crystal, symmetry, case, theory, remark, result
Cs2SbHCl6, Cm, 121Sb Mössbauer spectrum, r2SCAN+rVV10, -, Sb isomer shift relative to InSb -8.70 mm/s; Sb Mössbauer quadrupole coupling constant e²qQ 4.37 mm/s; principal EFG component Vzz at the Sb site -9.97 ×10²¹ V/m²; electric field gradient asymmetry η at the antimony nucleus 0.58
La2Au5Ge3, P4mm, -, r²SCAN, -, calculated density 11.54 g/cc; decomposition energy ΔEd (compound minus competing phases) 21 meV per atom; E_coh per atom 4.27 eV/atom; density of states at the Fermi level 0.41 per eV per atom
C2H6Zn, P21/c, -, r2SCAN-L, -, calculated bandgap energy 4.41 eV
InGaGe2Te (051), C2221, -, r2SCAN+rVV10, -, surface energy per unit area 0.69 J m-2
Cs2KSbCl6, P21/c, -, r2SCAN+rVV10, -, principal EFG component Vzz at the Cs site 3.07 ×10²¹ V/m²; electric field gradient asymmetry η at the cesium nucleus 0.69; unsigned quadrupole coupling constant (QCC) of Cs 0.255 MHz; max. NQR freq. (Cs) 0.052 MHz; principal EFG component Vzz at the K site -0.27 ×10²¹ V/m²; electric field gradient asymmetry η at the potassium nucleus 0.25
TlSrPS4, Pnma, -, r2SCAN+rVV10, -, energy above the convex hull 0.0 meV per atom; E_coh per atom 3.98 eV/atom; calculated density 4.23 g/cc; formation energy with SOC -1.078 eV/atom
Cu2MoI6, R-3, -, LDA, -, D(E) averaged from about 0.2 eV below to about 0.2 eV above EF 0.536 states/eV per atom; spin polarization near EF 93.48 %; maximum local spin moment 1.751 Bohr magnetons
MgPt9Sn2, P4/mmm, -, r²SCAN, -, shear modulus μ 75.3 GPa; tensile modulus 203 GPa; lateral contraction ratio ν 0.34; calculated density 17.6 g/cc; bulk modulus 217 GPa; elastic anisotropy (universal index) 0.12
Cu2CaGeTe4, I-42m, biaxially strained by -2.4% in the (100) plane, HSE06, -, lowest zone-centre optic mode frequency (negative when imaginary) 23.70 1/cm
corundum-type vanadium(III) oxide, R-3c, "ε_[11-20] = +1%, uniaxial", r²SCAN, -, magnetization M 0.80 μ_B/atom
Mn9Cu3Ga4, P4/mmm, -, r²SCAN, -, volume 14.0 Å³/atom
SrCaInSn, F-43m, -, r²SCAN, -, unscreened free-carrier plasma energy ħω_p 5.75 eV; lowest plasmon energy ħω_pl 11.12 eV; negative of the ratio of the real to the imaginary part of the permittivity at 633 nm 0.87; solar absorptance of an opaque sample 33 %; light transmittance τv of a 10 nm layer 43 %; average interband ε₂ between 800 and 2500 nm 19
Ca3V5O12, R-3c, -, r2SCAN+U, -, E_f(V_O) at the surface 3.52 eV
Zn2SiTe4, I-42m, -, r2SCAN+rVV10 and r2SCAN, -, elastic stiffness C11 56.0 GPa; elastic stiffness C12 17.8 GPa; elastic stiffness C13 31.5 GPa; elastic stiffness C33 52.1 GPa; elastic stiffness C44 32.1 GPa; elastic stiffness C66 21.9 GPa
CsGaSe2, C2/c, -, MACE-MPA-0 (machine-learned potential), without LO-TO splitting, ω_max(Γ) 265 1/cm
4H-Ag, P63/mmc, +2% biaxial strain in the (0001) plane, GFN1-xTB (tight binding), -, lowest zone-centre optic mode frequency (negative when imaginary) 53.01 1/cm
ScIrPt2, P4/mmm, -, r²SCAN, -, volume 15.4 Å³/atom
CoNi2V2O8, Cmce, -, r²SCAN, -, maximum local spin moment 2.650 Bohr magnetons
TiVMo4, P4/mmm, -, r²SCAN, -, titanium 3d density of states at the Fermi energy per eV per titanium atom 0.71; vanadium 3d density of states at the Fermi energy per eV per vanadium atom 0.73; molybdenum 4d density of states at the Fermi energy per eV per molybdenum atom 0.40
ordered In0.5Al0.5As0.75Sb0.25, Cm, -, SevenNet-l3i5 (machine-learned potential), without LO-TO splitting, ω_max(Γ) 323 1/cm
Li2HgBi, F-43m, -, "r2SCAN+rVV10, from the Fermi surface", -, average plasma frequency ωp 4.65 eV
Sc4GaO, Cmcm, -, r²SCAN, -, calculated bandgap energy 0.00 eV
film of P21/m ZrSe3(001) on I41/a BaAu2O4(112), -, -, r2SCAN+rVV10 with HSE06 band edges, -, valence-band offset (ZrSe3 minus BaAu2O4) 0.371 eV; conduction-band offset (ZrSe3 minus BaAu2O4) -1.69 eV
L12 FePd3, Pm-3m, "(111) surface, ending in FePd3 over FePd3", r²SCAN, -, outward displacement of the outermost Fe atoms relative to the slab centre -0.16 Å; outward displacement of the outermost Pd atoms relative to the slab centre 0.01 Å
PbYb2S4 (110), Pnma, "terminated by S (out of Pb2S2) over Yb (out of YbS), a half layer of S, S (out of YbS), YbS, Pb2S (out of Pb2S2) and YbS", r2SCAN+rVV10, -, sphere-integrated magnetic moment of the topmost ytterbium atoms 0.47 Bohr magnetons
ZnICl, Cmmm, -, HSE06, -, calculated bandgap energy 4.21 eV
C2/m Al2O3(100) covered by Pnma PtGe(001), -, -, r2SCAN+rVV10, -, minimum interfacial distance 2.55 Å; interfacial dipole 0.847 eV
Zr6CuAu2 (133), Fmmm, -, GGA-PBEsol, -, E_vac − EF 3.92 eV
ordered In0.5Al0.5P, P-4m2, "point defect P_Al, at the allowed chemical potentials that minimize its formation energy", r2SCAN with HSE06 band edges, -, defect formation energy with EF halfway between the VBM and CBM 1.93 eV
SrCu2O3, Cmmm, at 300 kelvin, r²SCAN, -, wavenumber below which modes carry 50% of the heat in a polycrystal with 100 nm grains 102 1/cm; wavenumber below which modes carry 90% of the heat in a polycrystal with 100 nm grains 269 1/cm
HoCuS2, Pnma, "point defect Cl_S, 4c site (0.3, 0.25, 0.26), most favorable growth conditions for this defect", r2SCAN with HSE06 band edges, further charges may be stable, defect formation energy with EF halfway between the VBM and CBM 0.87 eV
Ca5Pd6Sn, Immm, -, r²SCAN, -, bandgap calculated with spin–orbit coupling (SOC) 0.00 eV